Calculated properties

At the r²SCAN level, the Ir-Zn compound IrZn [C2/m] shows a bandgap calculated with spin–orbit coupling (SOC) of 0.00 eV.

According to r²SCAN, the platinum indium bismuth phosphide Pt7InBi2P2 [I4/mmm] has a bandgap calculated with spin–orbit coupling (SOC) of 0.00 eV.

At the r²SCAN level, the Nb-Mo-Ir compound Nb6MoIr [Amm2] shows a bandgap calculated with spin–orbit coupling (SOC) of 0.00 eV.

According to r²SCAN, Hf2NbIn [P4/mmm] has a bandgap calculated with spin–orbit coupling (SOC) of 0.00 eV.

At the r²SCAN level, BiSc6Se2S3 [C2/m] shows a bandgap calculated with spin–orbit coupling (SOC) of 0.00 eV.

At the r²SCAN+rVV10 level, Ag5SbTe6 [C2/m] shows a bandgap calculated with spin–orbit coupling (SOC) of 0.00 eV.

According to HSE, a chemically disordered alloy of Ba0.35Ca0.65WO4 [C2/c] has a bandgap calculated with spin–orbit coupling (SOC) of 5.84 eV and a theoretical bandgap bowing coefficient b of 0.25 eV.

At the r²SCAN level, the Zr-Ir-Cu compound Zr6Ir5Cu [Immm] shows a bandgap calculated with spin–orbit coupling (SOC) of 0.00 eV.